Calculated properties

According to r²SCAN+rVV10 with HSE06 band edges, Pnnm OsP2(101) on C2/m Ga2O3(100) has a valence band step from the substrate to the film of 3.52 eV and a conduction band step from the substrate to the film of 0.726 eV. According to r²SCAN, TiPd4Au2 (space group C2/m) has a ratio of absorption cross-section to particle volume for a small sphere suspended in water at wavelengths of 400 to 700 nm of 10 μm²/μm³ and a ratio of absorption cross-section to particle volume for a small sphere suspended in water at wavelengths of 700 to 1350 nm of 3.4 μm²/μm³. According to r²SCAN, Ca5Mg6 (space group C2/m) has a Mg–Mg nearest-neighbor distance of 3.06 Å and a Ca–Mg nearest-neighbor distance of 3.27 Å. At the r²SCAN level, La4Sn2Bi (space group I-42d) shows a mean La spin magnetic moment including the spin polarization it induces of 0.20 Bohr magnetons. According to r²SCAN+rVV10, Tl6SCl4 (space group P4/mnc) has a Pugh's ratio B/G of 2.20, a longitudinal wave speed cL of 2.24 km s⁻¹, a shear wave velocity of 1.19 km s⁻¹, a mean sound velocity vm of 1.33 km s⁻¹, a Debye characteristic temperature of 129 K and a minimal lattice thermal conductivity (k_min) of 0.27 W/(m K). According to r²SCAN, the rhombohedral double perovskite Ba2BiSbO6(10-14) surface has a specific surface energy of 0.7 J m⁻². At the r²SCAN level, the (110) surface of CuMnCrO4 (space group Imma) (ending in half a plane of Cu over 2 O, from the bulk band edges) shows a valence band maximum below the vacuum level of 4.6 eV. At the r²SCAN level, ScRhIrGa (space group Pmmm) shows a main component Vzz of the EFG tensor at Sc of 1.44 ×10²¹ V/m², a scandium electric field gradient (EFG) asymmetry parameter of 0.06, an abs(CQ) for Sc of 7.65 MHz, a Sc NQR frequency ν_NQR (highest line) of 1.64 MHz, a main component Vzz of the EFG tensor at Rh of -6.47 ×10²¹ V/m² and a rhodium electric field gradient (EFG) asymmetry parameter of 0.54. According to optB86b-vdW, W replacing Sn (W_Sn) in 2H-SnS2 (space group P-3m1) (1 of 9 replaced) (remark: doubtful: the moment doesn't fit the electron count, so bands are partly filled on this k-mesh) has a computed E_gap (HOMO-LUMO) of 0.000 eV. According to r²SCAN, TlMnVS3 (space group Cmcm) has a me* (DOS) of 3.4 m0, a NC (300 K) of 1.6e+20 cm⁻³, an energy of the next same-spin conduction band above the lowest conduction band of 0.20 eV, a mh* of 1.9 m0, a valence band DOS mass of 3.5 m0 and an effective valence band density of states (300 K) of 1.6e+20 cm⁻³. According to r²SCAN, Y3ZnSi3 (space group Imm2) has a spontaneous magnetization of 0.039 T and a spin polarization at EF of -10 %. At the r²SCAN level, SrPdPtIn5 (space group Imm2) shows a V/N of 24 Å3/atom.